DFT results

Formula & Symmetry & System & Functional & Remark & Result \\
\hline
NaAgZrCl6 & P-31c & - & r2SCAN+rVV10 & - & energy of formation -1.8 eV per atom \\
La6GeSb2Te3 & C2/m, No. 12 & - & r2SCAN+rVV10 & - & field gradient Vzz (Ge) 1.00 ×10²¹ V/m²; field gradient's asymmetry (Ge) 0.25; quadrupole coupling size (Ge) 4.74 MHz; highest NQR line (Ge) 0.786 MHz; field gradient Vzz (Sb) 1.77 ×10²¹ V/m²; field gradient's asymmetry (Sb) 0.17 \\
silver copper sulfide & Pnma, No. 62 & (100) facet, 15.9 Å film & TASK & - & surface electron affinity 2.1 eV \\
Al4CuRu3 & P2/m, No. 10 & - & MACE-MPA-0 (machine-learned potential) & - & energy of formation -0.5 eV per atom \\
Nb4RbO10 & P21/c, No. 14 & - & DFT (r2SCAN) & - & shear modulus 21 GPa; Young's modulus 54 GPa \\
YRh3B2 & P6/mmm & - & PBEsol+DMFT & - & largest lasting moment of a d shell in the paramagnet 0.058 μB; largest instantaneous moment of a d shell 1.246 μB; mass enhancement of the quasiparticles 1.062 \\
SnLiPd2 & Fm-3m, No. 225 & - & DFT (LDA) & - & density of states within about 0.2 eV of the Fermi level 0.405 states/eV per atom; mean Fermi velocity 8.557 10⁵ m/s \\
Bi2SrBaO6 & P21, No. 4 & n-type conduction & HSE06+SOC & - & highest power factor over relaxation time (300 K) 5.7 ×10¹⁰ W/(m K² s); highest power factor over relaxation time (600 K) 20 ×10¹⁰ W/(m K² s); highest power factor over relaxation time (900 K) 39 ×10¹⁰ W/(m K² s) \\
La2MoO6 & I41/acd & La vacancy, in the growth that favours it most & r2SCAN with HSE06 band edges & - & formation energy with Fermi level at valence band top (charge +3) 2.07 eV; formation energy with Fermi level at valence band top (charge +2) 2.56 eV; formation energy with Fermi level at valence band top (charge +1) 3.74 eV; formation energy with Fermi level at valence band top (charge 0) 5.16 eV; formation energy with Fermi level at valence band top (charge -2) 8.74 eV; formation energy with Fermi level at valence band top (charge -3) 10.38 eV \\
lithium guanidinate & P21/c, No. 14 & at 300 K & r2SCAN+rVV10 & - & median lifetime (heat carriers) 4.9 ps \\
Ga2SbN2As & P3m1 & - & DFT (r2SCAN) & - & volume 17 Å³ per atom \\
RhAcO3 & Pm-3m, No. 221 & - & DFT (r2SCAN) & - & net moment 0.0 μB per atom \\
beta-zinc pyrovanadate & - & - & DFT (r2SCAN) & - & electron Frohlich coupling 4.48; electron polaron binding 213 meV; electron polaron mass 5.4 m_e; mean longitudinal polar phonon 45 meV \\
Pd3SnTe & Pmmn & - & r2SCAN+rVV10 & - & permittivity at 633 nm (ε1) -10; permittivity at 633 nm (ε2) 17 \\
two-layer pseudowollastonite (calcium metasilicate) & C2/c, No. 15 & O self-interstitial & r2SCAN with HSE06 band edges & - & transition level above valence band (+2/+1) 0.37 eV; transition level below conduction band (+2/+1) 6.17 eV; transition level above valence band (+1/0) 1.01 eV; transition level below conduction band (+1/0) 5.53 eV; transition level above valence band (0/-2) 2.56 eV; transition level below conduction band (0/-2) 3.98 eV \\
Ag3PS4 & Pmn21 & Br on S's site, site 4b at 0.22 0.66 0.57, in the growth that favours it most & r2SCAN with HSE06 band edges & - & formation energy with Fermi level in mid gap 1.26 eV \\
MgCe3K3Se8 & R-3m, No. 166 & - & r2SCAN+rVV10 & - & states at the Fermi level 0.94 per eV per atom \\
ZnCa2O3 & Cmc21, No. 36 & - & DFT (r2SCAN) & - & percent change of axes for 1 percent of volume (a) 0.32; percent change of axes for 1 percent of volume (b) 0.19; percent change of axes for 1 percent of volume (c) 0.49 \\
Al2Pt2MgCa & P-3m1, No. 164 & - & DFT (r2SCAN) & metallic, and in good metals electrons carry most of the heat & electronic thermal conductivity by Wiedemann Franz at 300 K 53 W/(m K); bulk over shear modulus 2.07; longitudinal sound speed 4.20 km/s; transverse sound speed 2.27 km/s; mean sound speed 2.54 km/s; Debye temperature 283 K; minimum lattice thermal conductivity 0.68 W/(m K) \\
AlScY2O6 & C2/m, No. 12 & - & DFT-PBEsol & - & hole mass (harmonic mean over directions) 1.036 m_e; shear modulus (Hill average) 76.82 GPa; Young's modulus (Hill average) 201.9 GPa; highest zone-centre vibration of the computed cell 723.7 cm⁻¹; Poisson's ratio (Hill average) 0.314; longitudinal speed of sound in a polycrystal 7.424 km/s \\
SnSmLi & P63mc, No. 186 & - & DFT (r2SCAN) & - & states at the Fermi level 0.17 per eV per atom \\
Tc4U2La3 & C2/m, No. 12 & - & DFT (r2SCAN) & - & mean Bader charge (La) 1.18 e; mean Bader charge (U) 0.25 e; mean Bader charge (Tc) -1.01 e \\
Y2IrAuC & P4/mmm & - & r2SCAN+SOC & - & volume 19 Å³ per atom \\
zinc molybdate & C2/c, No. 15 & - & r2SCAN+rVV10 & - & bulk modulus 66 GPa \\
ZnBa2SbAs & P21/m, No. 11 & - & r2SCAN+rVV10 & - & nearest neighbours (Zn–As) 2.35 Å; nearest neighbours (Zn–Sb) 2.71 Å; nearest neighbours (Ba–As) 3.11 Å \\
AlMg2Ca3 & P4/mmm, No. 123 & - & DFT (r2SCAN) & - & energy of formation -0.1 eV per atom \\
HgGdRbTe3 & Cmcm, No. 63 & - & r2SCAN+rVV10 & - & nearest neighbours (Hg–Te) 2.79 Å; nearest neighbours (Gd–Te) 3.13 Å; nearest neighbours (Rb–Te) 3.67 Å \\
SnLa8Sb5 & I-4, No. 82 & - & r2SCAN+rVV10 & - & shear modulus 29.0 GPa; Young's modulus 74.6 GPa; Poisson ratio 0.29; density 6.70 g/cm³; hydrostatic bulk modulus 58.5 GPa; universal anisotropy index 0.28 \\
tetragonal NdOCl(001) on a cubic GaAs(100) substrate & - & - & r2SCAN+rVV10 & - & work of separation 0.527 J/m²; shortest distance across 2.79 Å; interface dipole -0.0912 eV \\
C12H16CaK2N12O16 & C2/m, No. 12 & antisite O on the N sublattice, site 4g at 0 0.15 0, in equilibrium with the phases into which the crystal would decompose & r2SCAN+rVV10 with HSE06 band edges & - & formation energy with Fermi level at valence band top (charge 0) 2.98 eV; formation energy with Fermi level at valence band top (charge -1) 6.86 eV; formation energy with Fermi level at valence band top (charge -2) 12.83 eV \\
hexagonal lanthanum oxide & P-3m1, No. 164 & defect pair of Si on the La site and Si on the La site & hybrid DFT (HSE06) & - & transition level above valence band (+3/+2) 0.68 eV; transition level below conduction band (+3/+2) 4.63 eV; transition level above valence band (+2/0) 4.26 eV; transition level below conduction band (+2/0) 1.04 eV \\
PdZnCuF6 & C2/c, No. 15 & - & r2SCAN+U & - & energy above hull 30 meV/atom; density 5.29 g/cm³ \\